r2SCAN gives Fe2HoSi2 [I4/mmm] a Curie point with 4f moments omitted of 964 K, a T_MF (4f moments excluded) of 1620 K, a Curie–Weiss temperature excluding 4f moments of 1620 K and a magnon bandwidth of 728 meV.